First-principles data

Formula  Symmetry  Functional  Result
Sr2Sn2SeS3  I4/mmm  r2SCAN  unit cell volume 430.2 Å³; number of formula units Z 2; volume per atom 26.89 Å³
Cd4STe3  No. 156  PBEsol  unit cell volume 253.4 Å³; number of formula units Z 1; volume per atom 31.67 Å³
Y17Bi3HF59  No. 6  r2SCAN  unit-cell volume 978.4 Å³; number of formula units Z 1
MnRh2Al  No. 123  PBEsol  cell volume (Z = 1) 52.89 Å³